Calculated properties

formula	space group	theory	result
zincblende InP	F-43m	r2SCAN+D3(BJ)	unit-cell volume (8 atoms) 202.9 Å³
monoclinic RbPb2NpI8	P2/m	r2SCAN+U	unit-cell volume 573.1 Å³; number of formula units Z 1